Computed values

Formula & Space group & Case & Theory & Remark & Result \\
\hline
RhAgGeS4 & Imma & holes in the valence band & r2SCAN+SOC & The undoped crystal's own electrons and holes change the coefficient by 10 μV/K or more up to 10¹⁹ per cm³ at 900 K, and the second set's often at heavier doping and lower temperature too. Those values hang on the gap, and on giving electrons and holes the same relaxation time. r2SCAN usually makes a gap too narrow. HSE06 gives these bands a gap of 1.52 eV & Seebeck coefficient (1e+18 cm⁻³ doping, 900 K) 239 μV K⁻¹; Seebeck coefficient (1e+19 cm⁻³ doping, 900 K) 564 μV K⁻¹; Seebeck coefficient (1e+20 cm⁻³ doping, 900 K) 379 μV K⁻¹; Seebeck coefficient (1e+21 cm⁻³ doping, 900 K) 198 μV K⁻¹ \\
ceria (cerium dioxide) & Fm-3m & negative charge carriers (e⁻) & r2SCAN+SOC & The electrons are so heavy that they may hop rather than move in bands, which the calculation assumes & Seebeck coefficient (1e+18 cm⁻³ doping, 900 K) -960 μV K⁻¹; Seebeck coefficient (1e+19 cm⁻³ doping, 900 K) -762 μV K⁻¹; Seebeck coefficient (1e+20 cm⁻³ doping, 900 K) -564 μV K⁻¹; Seebeck coefficient (1e+21 cm⁻³ doping, 900 K) -365 μV K⁻¹ \\
PtCaP & Pmc21 & negative charge carriers (e⁻) & HSE06+SOC & - & Seebeck coefficient (1e+18 cm⁻³ doping, 900 K) -28 μV K⁻¹; Seebeck coefficient (1e+19 cm⁻³ doping, 900 K) -37 μV K⁻¹; Seebeck coefficient (1e+20 cm⁻³ doping, 900 K) -105 μV K⁻¹; Seebeck coefficient (1e+21 cm⁻³ doping, 900 K) -89 μV K⁻¹ \\
ordered ZnTe0.2Se0.8 & I-4m2 & holes in the valence band & r2SCAN+SOC & - & Seebeck coefficient (1e+18 cm⁻³ doping, 900 K) 673 μV K⁻¹; Seebeck coefficient (1e+19 cm⁻³ doping, 900 K) 476 μV K⁻¹; Seebeck coefficient (1e+20 cm⁻³ doping, 900 K) 290 μV K⁻¹; Seebeck coefficient (1e+21 cm⁻³ doping, 900 K) 126 μV K⁻¹ \\
antiperovskite Sr3GeO & Pnma & negative charge carriers (e⁻) & HSE06+SOC & - & Seebeck coefficient (1e+18 cm⁻³ doping, 900 K) -367 μV K⁻¹; Seebeck coefficient (1e+19 cm⁻³ doping, 900 K) -352 μV K⁻¹; Seebeck coefficient (1e+20 cm⁻³ doping, 900 K) -179 μV K⁻¹ \\
In2ZnAg2S5 & Cm & holes in the valence band & HSE06+SOC & - & Seebeck coefficient (1e+18 cm⁻³ doping, 900 K) 634 μV K⁻¹; Seebeck coefficient (1e+19 cm⁻³ doping, 900 K) 438 μV K⁻¹; Seebeck coefficient (1e+20 cm⁻³ doping, 900 K) 241 μV K⁻¹; Seebeck coefficient (1e+21 cm⁻³ doping, 900 K) 74 μV K⁻¹ \\
Co5Ta4As5 & I-4 & negative charge carriers (e⁻) & HSE06+SOC & - & Seebeck coefficient (1e+18 cm⁻³ doping, 900 K) -797 μV K⁻¹; Seebeck coefficient (1e+19 cm⁻³ doping, 900 K) -599 μV K⁻¹; Seebeck coefficient (1e+20 cm⁻³ doping, 900 K) -401 μV K⁻¹; Seebeck coefficient (1e+21 cm⁻³ doping, 900 K) -206 μV K⁻¹ \\
BaAgSeF & P4/nmm & holes & r2SCAN+SOC & - & Seebeck coefficient (1e+18 cm⁻³ doping, 900 K) 688 μV K⁻¹; Seebeck coefficient (1e+19 cm⁻³ doping, 900 K) 490 μV K⁻¹; Seebeck coefficient (1e+20 cm⁻³ doping, 900 K) 296 μV K⁻¹; Seebeck coefficient (1e+21 cm⁻³ doping, 900 K) 123 μV K⁻¹ \\
Pb3Li8 & R-3m & holes in the valence band & HSE06+SOC & - & Seebeck coefficient (1e+18 cm⁻³ doping, 900 K) 5 μV K⁻¹; Seebeck coefficient (1e+19 cm⁻³ doping, 900 K) 5 μV K⁻¹; Seebeck coefficient (1e+20 cm⁻³ doping, 900 K) 5 μV K⁻¹ \\
Bi6Ca4O13 & Amm2 & negative charge carriers (e⁻) & HSE06+SOC & - & Seebeck coefficient (1e+18 cm⁻³ doping, 900 K) -633 μV K⁻¹; Seebeck coefficient (1e+19 cm⁻³ doping, 900 K) -435 μV K⁻¹; Seebeck coefficient (1e+20 cm⁻³ doping, 900 K) -237 μV K⁻¹; Seebeck coefficient (1e+21 cm⁻³ doping, 900 K) -53 μV K⁻¹ \\
H3O5LiS & Pna21 & holes in the valence band & HSE06+SOC & The holes are so heavy that they may hop rather than move in bands, which the calculation assumes & Seebeck coefficient (1e+18 cm⁻³ doping, 900 K) 864 μV K⁻¹; Seebeck coefficient (1e+19 cm⁻³ doping, 900 K) 665 μV K⁻¹; Seebeck coefficient (1e+20 cm⁻³ doping, 900 K) 467 μV K⁻¹; Seebeck coefficient (1e+21 cm⁻³ doping, 900 K) 268 μV K⁻¹ \\
KAsF6 & R-3 & electrons & r2SCAN+SOC & - & Seebeck coefficient (1e+18 cm⁻³ doping, 900 K) -625 μV K⁻¹; Seebeck coefficient (1e+19 cm⁻³ doping, 900 K) -427 μV K⁻¹; Seebeck coefficient (1e+20 cm⁻³ doping, 900 K) -235 μV K⁻¹; Seebeck coefficient (1e+21 cm⁻³ doping, 900 K) -80 μV K⁻¹ \\
As2SeS2 & P21/c & holes in the valence band & HSE06+SOC & - & Seebeck coefficient (1e+18 cm⁻³ doping, 900 K) 720 μV K⁻¹; Seebeck coefficient (1e+19 cm⁻³ doping, 900 K) 521 μV K⁻¹; Seebeck coefficient (1e+20 cm⁻³ doping, 900 K) 325 μV K⁻¹; Seebeck coefficient (1e+21 cm⁻³ doping, 900 K) 143 μV K⁻¹ \\
ZnCaSi & P63/mmc & holes in the valence band & HSE06+SOC & - & Seebeck coefficient (1e+18 cm⁻³ doping, 900 K) -18 μV K⁻¹; Seebeck coefficient (1e+19 cm⁻³ doping, 900 K) -16 μV K⁻¹; Seebeck coefficient (1e+21 cm⁻³ doping, 900 K) 40 μV K⁻¹ \\
In4CdAs4Se & R3m & holes in the valence band & r2SCAN+SOC & The undoped crystal's own electrons and holes change the coefficient by 10 μV/K or more up to 10¹⁸ per cm³ at 300 K, up to 10¹⁹ at 600 K and up to 10²⁰ at 900 K, and the second set's often at heavier doping and lower temperature too. Those values, of which some even have their sign reversed, hang on the gap, and on giving electrons and holes the same relaxation time. r2SCAN usually makes a gap too narrow. HSE06 gives these bands a gap of 0.35 eV & Seebeck coefficient (1e+18 cm⁻³ doping, 900 K) -96 μV K⁻¹; Seebeck coefficient (1e+20 cm⁻³ doping, 900 K) 197 μV K⁻¹; Seebeck coefficient (1e+21 cm⁻³ doping, 900 K) 99 μV K⁻¹ \\
Cs4Sb2O5 & Cm & negative charge carriers (e⁻) & r2SCAN+SOC & - & Seebeck coefficient (1e+18 cm⁻³ doping, 900 K) -758 μV K⁻¹; Seebeck coefficient (1e+19 cm⁻³ doping, 900 K) -559 μV K⁻¹; Seebeck coefficient (1e+20 cm⁻³ doping, 900 K) -362 μV K⁻¹; Seebeck coefficient (1e+21 cm⁻³ doping, 900 K) -171 μV K⁻¹ \\
NbS8P2 & Cmce & holes in the valence band & r2SCAN+SOC & The undoped crystal's own electrons and holes change the coefficient by 10 μV/K or more up to 10¹⁸ per cm³ at 900 K, and the second set's often at heavier doping and lower temperature too. Those values hang on the gap, and on giving electrons and holes the same relaxation time. r2SCAN usually makes a gap too narrow. HSE06 gives these bands a gap of 2.25 eV; The holes are so heavy that they may hop rather than move in bands, which the calculation assumes & Seebeck coefficient (1e+18 cm⁻³ doping, 900 K) 660 μV K⁻¹; Seebeck coefficient (1e+19 cm⁻³ doping, 900 K) 511 μV K⁻¹; Seebeck coefficient (1e+20 cm⁻³ doping, 900 K) 311 μV K⁻¹; Seebeck coefficient (1e+21 cm⁻³ doping, 900 K) 87 μV K⁻¹ \\
TmPdAs & Pnma & electrons & r2SCAN+SOC & The undoped crystal's own electrons and holes change the coefficient by 10 μV/K or more up to 10¹⁹ per cm³ at 300 K, up to 10²⁰ at 600 K and up to 10²⁰ at 900 K, and the second set's often at heavier doping and lower temperature too. Those values hang on the gap, and on giving electrons and holes the same relaxation time. r2SCAN usually makes a gap too narrow. In the DFT code and without spin-orbit coupling, HSE06 gives these bands no gap & Seebeck coefficient (1e+18 cm⁻³ doping, 900 K) -17 μV K⁻¹; Seebeck coefficient (1e+19 cm⁻³ doping, 900 K) -25 μV K⁻¹; Seebeck coefficient (1e+20 cm⁻³ doping, 900 K) -93 μV K⁻¹; Seebeck coefficient (1e+21 cm⁻³ doping, 900 K) -120 μV K⁻¹ \\
Mg3CaO4 & Cmmm & negative charge carriers (e⁻) & r2SCAN+SOC & - & Seebeck coefficient (1e+18 cm⁻³ doping, 900 K) -508 μV K⁻¹; Seebeck coefficient (1e+19 cm⁻³ doping, 900 K) -312 μV K⁻¹; Seebeck coefficient (1e+20 cm⁻³ doping, 900 K) -136 μV K⁻¹ \\
Ca5Si2N6 & C2/c & electrons & r2SCAN+SOC & - & Seebeck coefficient (1e+18 cm⁻³ doping, 900 K) -628 μV K⁻¹; Seebeck coefficient (1e+19 cm⁻³ doping, 900 K) -432 μV K⁻¹; Seebeck coefficient (1e+20 cm⁻³ doping, 900 K) -251 μV K⁻¹; Seebeck coefficient (1e+21 cm⁻³ doping, 900 K) -106 μV K⁻¹ \\
Ga2Th & I41/amd & negative charge carriers (e⁻) & r2SCAN+SOC & The undoped crystal's own electrons and holes change the coefficient by 10 μV/K or more up to 10²⁰ per cm³ at 300 K, up to 10²¹ at 600 K and up to 10²¹ at 900 K, and the second set's often at heavier doping and lower temperature too. Those values, of which some even have their sign reversed, hang on the overlap, and on giving electrons and holes the same relaxation time. r2SCAN can close a real gap. HSE06 gives these bands no gap & Seebeck coefficient (1e+18 cm⁻³ doping, 900 K) 7 μV K⁻¹; Seebeck coefficient (1e+19 cm⁻³ doping, 900 K) 6 μV K⁻¹; Seebeck coefficient (1e+20 cm⁻³ doping, 900 K) -7 μV K⁻¹; Seebeck coefficient (1e+21 cm⁻³ doping, 900 K) -79 μV K⁻¹ \\
Ag2Ta4O11 & R-3c & electrons & r2SCAN+SOC & - & Seebeck coefficient (1e+18 cm⁻³ doping, 900 K) -660 μV K⁻¹; Seebeck coefficient (1e+19 cm⁻³ doping, 900 K) -463 μV K⁻¹; Seebeck coefficient (1e+20 cm⁻³ doping, 900 K) -276 μV K⁻¹; Seebeck coefficient (1e+21 cm⁻³ doping, 900 K) -123 μV K⁻¹ \\
MgP2 & P43212 & holes in the valence band & HSE06+SOC & - & Seebeck coefficient (1e+18 cm⁻³ doping, 900 K) 777 μV K⁻¹; Seebeck coefficient (1e+19 cm⁻³ doping, 900 K) 578 μV K⁻¹; Seebeck coefficient (1e+20 cm⁻³ doping, 900 K) 380 μV K⁻¹; Seebeck coefficient (1e+21 cm⁻³ doping, 900 K) 186 μV K⁻¹ \\
BeHgTe2 & I-42d & holes in the valence band & HSE06+SOC & - & Seebeck coefficient (1e+18 cm⁻³ doping, 900 K) 601 μV K⁻¹; Seebeck coefficient (1e+19 cm⁻³ doping, 900 K) 404 μV K⁻¹; Seebeck coefficient (1e+20 cm⁻³ doping, 900 K) 217 μV K⁻¹; Seebeck coefficient (1e+21 cm⁻³ doping, 900 K) 83 μV K⁻¹ \\